formula	space group	functional	result
YScAlN3	P3m1	LDA	unit cell volume 65.90 Å³; number of formula units Z 1
TiZnGe	P-6m2	r2SCAN	unit cell volume (Z = 1) 45.50 Å³
ZnBe2S3	Fdd2	HSE06	unit cell volume 1536 Å³; number of formula units Z 16; volume per atom 16.00 Å³
SrBiO2Cl	Cmcm	r²SCAN+rVV10	unit cell volume 391.0 Å³; number of formula units Z 4
NbSnS3Se	P3m1	PBE+D3(BJ)	unit cell volume 124.8 Å³; number of formula units Z 1
kamiokite (Fe2Mo3O8)	-	rev-vdW-DF2	unit cell volume 285.7 Å³; number of formula units Z 2
La2NiSiO6	P4/mmm	PBEsol	unit cell volume (Z = 1) 107.6 Å³
Ba2In2O5	Pbam	HSE06	unit cell volume (18 atoms) 293.6 Å³